{"formula": "BaCoPtAs2", "sg": "I-4m2, tetragonal", "xc": "MACE-MPA-0 (machine-learned potential)", "remark": "not the ground state", "cell volume [Å³]": 215.0, "number of atoms in the cell": 10}
{"formula": "Y2Rh6Al3B", "sg": "P-6m2", "xc": "DFT-HSE06", "unit-cell volume (12 atoms) [Å³]": 188.9, "volume per atom [Å³]": 15.74}
{"formula": "Sn2Si6GeC7", "sg": "Imm2", "xc": "MACE-MPA-0 (machine-learned potential)", "unit cell volume (Z = 2) [Å³]": 420.8}
{"formula": "beta-silver orthovanadate", "xc": "r2SCAN+U", "unit cell volume [Å³]": 242.9, "number of atoms in the cell": 16}
{"formula": "Ti2TaSi2", "sg": "P4/mbm", "xc": "AM05", "volume of the unit cell [Å³]": 149.7, "number of formula units Z": 2}
{"formula": "RuV2O5", "sg": "Pmn21, orthorhombic", "xc": "r2SCAN+U", "unit cell volume [Å³]": 824.8, "number of atoms in the cell": 80}
{"formula": "MoMnB8", "sg": "P2/m", "xc": "SevenNet-l3i5 (machine-learned potential)", "unit cell volume (Z = 1) [Å³]": 80.96}
{"formula": "VW7N8", "sg": "P3m1, trigonal", "xc": "SevenNet-0 (machine-learned potential)", "conventional cell volume [Å³]": 162.7, "number of atoms in the cell": 16}
{"formula": "thallium lead iodide (TlPbI3)", "sg": "Cmcm, orthorhombic", "xc": "r2SCAN+D4", "unit-cell volume (Z = 4) [Å³]": 836.0}
{"formula": "MnAg6O2", "sg": "P-3m1, trigonal", "xc": "r2SCAN+rVV10", "unit-cell volume (9 atoms) [Å³]": 132.6, "volume per atom [Å³]": 14.73}
{"formula": "potassium hexaiodoplatinate(IV) (K2PtI6)", "sg": "P4/mnc, tetragonal", "xc": "DFT (LDA)", "unit-cell volume [Å³]": 596.4, "number of atoms in the cell": 18}
{"formula": "IrMn", "sg": "P4/mmm", "xc": "BEEF-vdW", "unit cell volume (2 atoms) [Å³]": 26.89, "volume per atom [Å³]": 13.45}
{"formula": "TiPt6Ga", "sg": "P4/mmm, tetragonal", "xc": "SevenNet-l3i5 (machine-learned potential)", "unit-cell volume (Z = 1) [Å³]": 123.1, "volume per atom [Å³]": 15.39}
{"formula": "lead cyanamide (PbCN2)", "sg": "Pnma, orthorhombic", "xc": "r2SCAN+rVV10", "unit-cell volume (Z = 4) [Å³]": 248.3, "volume per atom [Å³]": 15.52}
{"formula": "orthorhombic chromium vanadate", "xc": "DFT (LDA)", "unit cell volume (24 atoms) [Å³]": 261.9, "volume per atom [Å³]": 10.91}
{"formula": "InClF2", "sg": "C2221, orthorhombic", "xc": "DFT-r2SCAN", "volume of the conventional unit cell [Å³]": 275.0, "number of formula units Z": 4, "volume per atom [Å³]": 17.19}
{"formula": "YSc2In2N5", "sg": "I4/mmm, tetragonal", "xc": "DFT-r2SCAN", "cell volume V (Z = 2) [Å³]": 253.2}
{"formula": "SC16 GaAs", "sg": "Pa-3", "xc": "Tersoff (force field)", "unit cell volume [Å³]": 333.9, "number of formula units Z": 8}
{"formula": "CaTiO2Se", "sg": "Pmm2, orthorhombic", "xc": "DFT (LDA)", "unit cell volume [Å³]": 76.08, "number of atoms in the cell": 5, "volume per atom [Å³]": 15.22}
{"formula": "LiCa4P3N6", "sg": "Im-3m, cubic", "xc": "DFT-HSE06", "cell volume V (Z = 2) [Å³]": 417.2}
{"formula": "Y6P3Te2S", "sg": "C2/m, monoclinic", "xc": "DFT-HSE06", "volume of the conventional unit cell [Å³]": 586.7, "number of atoms in the cell": 24}
{"formula": "GaAlNSb", "sg": "R3m, rhombohedral", "xc": "MACE-MPA-0 (machine-learned potential)", "remark": "doubtful: it relaxed to a cell whose proportions differ from the given one's by over 8%", "volume of the unit cell (hexagonal axes, Z = 3) [Å³]": 222.1}
{"formula": "SbSe2", "sg": "P-3m1, trigonal", "xc": "vdW-DF2", "remark": "doubtful: it relaxed to a cell whose proportions differ from the given one's by over 8%", "unit cell volume (Z = 1) [Å³]": 88.94}
{"formula": "Cu2InScO4", "sg": "P-3m1, trigonal", "xc": "MACE-MPA-0 (machine-learned potential)", "unit cell volume [Å³]": 109.9, "number of formula units Z": 1, "volume per atom [Å³]": 13.73}